Computed values

Compound  Symmetry  System  Functional  Remark  Result
Ru4Ir4Co  -  (100) film, about 8 Å thick (on the ordered crystal's own axes), with Pt for the outermost Ir  PBEsol+DMFT  -  Sommerfeld parameter γ 39.555 mJ/(mol K²)
melt-quenched amorphous Ti69Al25B6 (at.%)  -  -  r²SCAN  a learned potential made the glass; some cells are partly ordered  phonon contribution to the entropy at 300 K 3.21 k_B per atom; ZPE 43.1 meV per atom
In3Y5Ca  P63/mcm, hexagonal  -  r²SCAN  -  energy above the convex hull 0.0 meV per atom; cohesion energy 3.82 eV per atom; total density of states (TDOS) at EF 0.39 per eV per atom; γ_band 8.37 mJ/(mol K²); ρ_calc 5.34 g/cm³
PrRb2Cl5  Pnma, orthorhombic  -  r2SCAN+rVV10  -  S_vib(50 K) 52.0 J/(mol K); S_vib(100 K) 133.6 J/(mol K); S_vib(200 K) 250.4 J/(mol K); S_vib(298 K) 325.6 J/(mol K); S_vib(600 K) 461.6 J/(mol K); S_vib(1000 K) 563.2 J/(mol K)
Sr2MnCmO6  P21/c, monoclinic  -  r2SCAN+U  -  energy above the convex hull 54 meV per atom; total density of states (TDOS) at EF 0.31 per eV per atom; γ_band 0.88 ×10⁻⁴ k_B/K per atom; ρ_calc 7.14 g/cm³; net magnetisation 9 μB per formula unit; SOC-corrected formation energy -2.830 eV per atom
SnFe2  Pnma, orthorhombic  -  r²SCAN  -  energy above the convex hull 196 meV per atom; cohesion energy 4.00 eV per atom; total density of states (TDOS) at EF 0.75 per eV per atom; γ_band 5.31 mJ/(mol K²); ρ_calc 8.50 g/cm³; SOC-corrected formation energy 0.197 eV per atom
La2Rh3Zn  R-3m  -  PBEsol+DMFT  -  Sommerfeld parameter γ 7.254 mJ/(mol K²)
MoZrS3Te  P3m1, trigonal  -  PBEsol+DMFT  -  Sommerfeld parameter γ 15.576 mJ/(mol K²)
PtSn  -  -  r²SCAN  -  (V_compound − V_elements)/V_elements -5.33 %; heat of formation (ΔH_form) -129.20 kJ/mol; energy relative to the lowest-energy decomposition products -24.80 kJ/mol
NiCoLaAs2  P4/nmm, tetragonal  -  r2SCAN, quasi-harmonic to first order, at constant pressure, with the electrons' part, if any  -  constant-pressure heat capacity Cp at 300 K computed with the r2SCAN functional 123.0 J/(mol K)
VSi  P213, cubic  -  PET-OMAD-S (machine-learned potential)  -  lowest optical-branch frequency at the BZ center (negative for an imaginary mode) 162.7 cm-1; orientation-averaged linear thermal expansion coefficient αL(300 K) 7.307 10⁻⁶/K; mode-averaged Grüneisen parameter at T = 300 K 1.417; Cp (300 K) 43.34 J/(mol K); standard entropy at 298.15 K 44.56 J/(mol K)
BiSc2N  P4/nmm, tetragonal  -  r²SCAN  -  energy above the convex hull 76 meV per atom; cohesion energy 5.22 eV per atom; total density of states (TDOS) at EF 0.10 per eV per atom; γ_band 0.92 mJ/(mol K²); ρ_calc 6.69 g/cm³; SOC-corrected formation energy -1.431 eV per atom
Heusler Cu2TiIn  Fm-3m  -  PBEsol+DMFT at 600 K with a fixed double counting  -  magnetic-ion contribution to the states at the poorer edge of the DMFT gap (0 if there is no gap or a wide band sets it) 0.00 %; electronic heat capacity coefficient by DMFT 5.56 mJ/(mol K²)
Al4Pt3PdY2  P-4m2, tetragonal  -  r²SCAN  -  energy above the convex hull 14 meV per atom; cohesion energy 5.53 eV per atom; total density of states (TDOS) at EF 0.70 per eV per atom; γ_band 16.5 mJ/(mol K²); ρ_calc 8.88 g/cm³; SOC-corrected formation energy -1.147 eV per atom
Al4CoLa  Cmcm, orthorhombic  -  PBEsol+DMFT  -  Sommerfeld parameter γ 6.210 mJ/(mol K²)
Co14Y2B  P42/mnm, tetragonal  -  r²SCAN  -  energy above the convex hull 13 meV per atom; cohesion energy 4.86 eV per atom; total density of states (TDOS) at EF 0.84 per eV per atom; γ_band 33.7 mJ/(mol K²); ρ_calc 7.95 g/cm³